Calculated properties

AgAu₃Ge [C2/c, no. 15] | r2SCAN | conventional cell volume 353.5 Å³ | number of atoms in the cell 20
titanium monotelluride [Pnma, no. 62] | r2SCAN | conventional cell volume (8 atoms) 179.8 Å³
Ba₄Zr₃TaO₁₂ [Im-3m, no. 229] | MACE-MPA-0 (machine-learned potential) | conventional cell volume 603.3 Å³ | number of atoms in the cell 40
ScAlN₂ [R-3m, no. 166] | LDA | conventional cell volume (hexagonal axes) 114.5 Å³ | number of formula units Z 3 | volume per atom 9.542 Å³